Q: What does r2SCAN give for the Sc-Ni-Al compound ScNiAl4 (Cmcm)?
A: The B_0 is 107 GPa.

Q: What does r2SCAN give for titanium niobium telluride (TiNb2Te4) (C2/m)?
A: The ρλ along the worst axis is 72.9 ×10⁻¹⁶ Ω m² and the spin polarization P of the electric current is 27 %.

Q: What does r2SCAN+rVV10 give for W3MoTe2Se6 (P-6m2)?
A: The average volume per atom is 21.8 A^3/atom.

Task: estimate the r2SCAN result for tantalum boride (Ta5B6) (Cmmm).
Answer: elastic tensor component C44 261 GPa, elastic tensor component C55 271 GPa and elastic tensor component C66 215 GPa